Simulation summary

With r2SCAN+U, we obtain for Ba2CeSbO6 in C2/m (at 300 K) a cubic anharmonicity of the forces at classical thermal amplitudes as a percentage of the harmonic term of 14, a percentage share of four-phonon interactions in the scattering of heat-conducting phonons of 21 and a tunnelling contribution as a percentage of thermal conductivity of 18. Calculations on Bi<sub>3</sub>CoO<sub>7</sub> in Ama2 (calculated at 300 K) with r2SCAN+U yield a cubic anharmonicity of the forces at classical thermal amplitudes as a percentage of the harmonic term of 15, a percentage share of four-phonon interactions in the scattering of heat-conducting phonons of 6 and a tunnelling contribution as a percentage of thermal conductivity of 21. With DFT (r2SCAN), we obtain for Ba3WO6 in P-1 (at 300 K) a cubic anharmonicity of the forces at classical thermal amplitudes as a percentage of the harmonic term of 17, a percentage share of four-phonon interactions in the scattering of heat-conducting phonons of 13 and a tunnelling contribution as a percentage of thermal conductivity of 37. With DFT (r2SCAN), we obtain for Mg6Ge2Si in Immm (at 600 K) a cubic anharmonicity of the forces at classical thermal amplitudes as a percentage of the harmonic term of 27, a percentage share of four-phonon interactions in the scattering of heat-conducting phonons of 11 and a tunnelling contribution as a percentage of thermal conductivity of 11. With DFT (r2SCAN), we obtain for ZnMnAl<sub>4</sub>Se<sub>8</sub> in C2 (calculated at 300 K) a cubic anharmonicity of the forces at classical thermal amplitudes as a percentage of the harmonic term of 18, a percentage share of four-phonon interactions in the scattering of heat-conducting phonons of 8 and a tunnelling contribution as a percentage of thermal conductivity of 1. Calculations on La2SiO4Se in Pbcm (at 600 K) with DFT (r2SCAN) yield a cubic anharmonicity of the forces at classical thermal amplitudes as a percentage of the harmonic term of 21, a percentage share of four-phonon interactions in the scattering of heat-conducting phonons of 12 and a tunnelling contribution as a percentage of thermal conductivity of 28. With DFT (r2SCAN), we obtain for Rb<sub>4</sub>ThO<sub>4</sub> in C2/m (calculated at 300 K) a cubic anharmonicity of the forces at classical thermal amplitudes as a percentage of the harmonic term of 21, a percentage share of four-phonon interactions in the scattering of heat-conducting phonons of 8 and a tunnelling contribution as a percentage of thermal conductivity of 7. Calculations on NbVO4 in P2/c (at 300 K) with r2SCAN+U yield a cubic anharmonicity of the forces at classical thermal amplitudes as a percentage of the harmonic term of 15, a percentage share of four-phonon interactions in the scattering of heat-conducting phonons of 4 and a tunnelling contribution as a percentage of thermal conductivity of 4. With DFT (r2SCAN), we obtain for SnP<sub>2</sub>O<sub>7</sub> in P2<sub>1</sub>/c (calculated at 300 K) a cubic anharmonicity of the forces at classical thermal amplitudes as a percentage of the harmonic term of 13, a percentage share of four-phonon interactions in the scattering of heat-conducting phonons of 29 and a tunnelling contribution as a percentage of thermal conductivity of 21. With DFT (r2SCAN), we obtain for GdScO3 in Pnma (at 600 K) a cubic anharmonicity of the forces at classical thermal amplitudes as a percentage of the harmonic term of 20, a percentage share of four-phonon interactions in the scattering of heat-conducting phonons of 22 and a tunnelling contribution as a percentage of thermal conductivity of 29. With DFT (r2SCAN), we obtain for IrGe4 in P3121 (at 300 K) a cubic anharmonicity of the forces at classical thermal amplitudes as a percentage of the harmonic term of 18, a percentage share of four-phonon interactions in the scattering of heat-conducting phonons of 5 and a tunnelling contribution as a percentage of thermal conductivity of 5. With r2SCAN+rVV10, we obtain for CuC<sub>4</sub>N<sub>2</sub>H<sub>4</sub>Cl<sub>2</sub> in C2/m (calculated at 300 K) a cubic anharmonicity of the forces at classical thermal amplitudes as a percentage of the harmonic term of 12. Calculations on Na<sub>4</sub>La<sub>3</sub>CeS<sub>8</sub> in R-3m (calculated at 300 K) with r2SCAN+rVV10 yield a cubic anharmonicity of the forces at classical thermal amplitudes as a percentage of the harmonic term of 18 and a percentage share of four-phonon interactions in the scattering of heat-conducting phonons of 10. Calculations on LaY<sub>3</sub>V<sub>4</sub>O<sub>16</sub> in C222 (calculated at 300 K) with DFT (r2SCAN) yield a cubic anharmonicity of the forces at classical thermal amplitudes as a percentage of the harmonic term of 13, a percentage share of four-phonon interactions in the scattering of heat-conducting phonons of 7 and a tunnelling contribution as a percentage of thermal conductivity of 11. Calculations on G-La<sub>2</sub>Si<sub>2</sub>O<sub>7</sub> in P2<sub>1</sub>/c (calculated at 600 K) with DFT (r2SCAN) yield a cubic anharmonicity of the forces at classical thermal amplitudes as a percentage of the harmonic term of 20, a percentage share of four-phonon interactions in the scattering of heat-conducting phonons of 19 and a tunnelling contribution as a percentage of thermal conductivity of 58. With DFT (r2SCAN), we obtain for Li<sub>6</sub>UO<sub>6</sub> in R-3m (calculated at 300 K) a cubic anharmonicity of the forces at classical thermal amplitudes as a percentage of the harmonic term of 16, a percentage share of four-phonon interactions in the scattering of heat-conducting phonons of 5 and a tunnelling contribution as a percentage of thermal conductivity of 5. Calculations on Na<sub>2</sub>PtTeO<sub>6</sub> in P-31c (calculated at 300 K) with DFT (r2SCAN) yield a cubic anharmonicity of the forces at classical thermal amplitudes as a percentage of the harmonic term of 14, a percentage share of four-phonon interactions in the scattering of heat-conducting phonons of 9 and a tunnelling contribution as a percentage of thermal conductivity of 3. Calculations on Ca<sub>5</sub>MgS<sub>6</sub> in C2/m (calculated at 600 K) with DFT (r2SCAN) yield a cubic anharmonicity of the forces at classical thermal amplitudes as a percentage of the harmonic term of 24 and a percentage share of four-phonon interactions in the scattering of heat-conducting phonons of 23. Calculations on Ba2VO(PO4)2 in C2/c (at 300 K) with r2SCAN+U yield a cubic anharmonicity of the forces at classical thermal amplitudes as a percentage of the harmonic term of 14, a percentage share of four-phonon interactions in the scattering of heat-conducting phonons of 20 and a tunnelling contribution as a percentage of thermal conductivity of 28. Calculations on Mg<sub>2</sub>PdF<sub>8</sub> in C2/m (calculated at 300 K) with DFT (r2SCAN) yield a cubic anharmonicity of the forces at classical thermal amplitudes as a percentage of the harmonic term of 17, a percentage share of four-phonon interactions in the scattering of heat-conducting phonons of 13 and a tunnelling contribution as a percentage of thermal conductivity of 7. With r2SCAN+U, we obtain for AlMoO<sub>3</sub> in P2<sub>1</sub>/m (calculated at 600 K) a cubic anharmonicity of the forces at classical thermal amplitudes as a percentage of the harmonic term of 20, a percentage share of four-phonon interactions in the scattering of heat-conducting phonons of 8 and a tunnelling contribution as a percentage of thermal conductivity of 3. With DFT (r2SCAN), we obtain for delafossite AgRhO<sub>2</sub> in R-3m (calculated at 600 K) a cubic anharmonicity of the forces at classical thermal amplitudes as a percentage of the harmonic term of 21, a percentage share of four-phonon interactions in the scattering of heat-conducting phonons of 23 and a tunnelling contribution as a percentage of thermal conductivity of 1. Calculations on La<sub>2</sub>O<sub>2</sub>(SeO<sub>4</sub>) in C2/c (calculated at 300 K) with DFT (r2SCAN) yield a cubic anharmonicity of the forces at classical thermal amplitudes as a percentage of the harmonic term of 16, a percentage share of four-phonon interactions in the scattering of heat-conducting phonons of 7 and a tunnelling contribution as a percentage of thermal conductivity of 9. With DFT (r2SCAN), we obtain for BaTaSbO6 in P-31c (at 600 K) a cubic anharmonicity of the forces at classical thermal amplitudes as a percentage of the harmonic term of 20, a percentage share of four-phonon interactions in the scattering of heat-conducting phonons of 14 and a tunnelling contribution as a percentage of thermal conductivity of 15. With r2SCAN+U, we obtain for YCo3O6 in C2/m (at 300 K) a cubic anharmonicity of the forces at classical thermal amplitudes as a percentage of the harmonic term of 13, a percentage share of four-phonon interactions in the scattering of heat-conducting phonons of 4 and a tunnelling contribution as a percentage of thermal conductivity of 1. Calculations on Ba<sub>3</sub>FeSbO<sub>7</sub> in I4mm (calculated at 300 K) with r2SCAN+U yield a cubic anharmonicity of the forces at classical thermal amplitudes as a percentage of the harmonic term of 16, a percentage share of four-phonon interactions in the scattering of heat-conducting phonons of 7 and a tunnelling contribution as a percentage of thermal conductivity of 7. Calculations on BeCdGe<sub>2</sub>P<sub>4</sub> in I-4 (calculated at 300 K) with DFT (r2SCAN) yield a cubic anharmonicity of the forces at classical thermal amplitudes as a percentage of the harmonic term of 16, a percentage share of four-phonon interactions in the scattering of heat-conducting phonons of 7 and a tunnelling contribution as a percentage of thermal conductivity of 0.00. With r2SCAN+rVV10, we obtain for sulvanite-type Cu<sub>3</sub>TaTe<sub>4</sub> (calculated at 600 K) a cubic anharmonicity of the forces at classical thermal amplitudes as a percentage of the harmonic term of 26, a percentage share of four-phonon interactions in the scattering of heat-conducting phonons of 15 and a tunnelling contribution as a percentage of thermal conductivity of 3. Calculations on Ba<sub>2</sub>AgTaO<sub>6</sub> in Fm-3m (calculated at 300 K) with DFT (r2SCAN) yield a cubic anharmonicity of the forces at classical thermal amplitudes as a percentage of the harmonic term of 19, a percentage share of four-phonon interactions in the scattering of heat-conducting phonons of 16 and a tunnelling contribution as a percentage of thermal conductivity of 7. Calculations on Sr<sub>3</sub>CaPtO<sub>6</sub> in R-3c (calculated at 300 K) with DFT (r2SCAN) yield a cubic anharmonicity of the forces at classical thermal amplitudes as a percentage of the harmonic term of 15, a percentage share of four-phonon interactions in the scattering of heat-conducting phonons of 5 and a tunnelling contribution as a percentage of thermal conductivity of 7. Calculations on V<sub>5</sub>Se<sub>4</sub> in C2/m (calculated at 300 K) with DFT (r2SCAN) yield a cubic anharmonicity of the forces at classical thermal amplitudes as a percentage of the harmonic term of 17, a percentage share of four-phonon interactions in the scattering of heat-conducting phonons of 4 and a tunnelling contribution as a percentage of thermal conductivity of 1. With DFT (r2SCAN), we obtain for SrMn2AsP in I4mm (at 300 K) a cubic anharmonicity of the forces at classical thermal amplitudes as a percentage of the harmonic term of 20, a percentage share of four-phonon interactions in the scattering of heat-conducting phonons of 15 and a tunnelling contribution as a percentage of thermal conductivity of 2.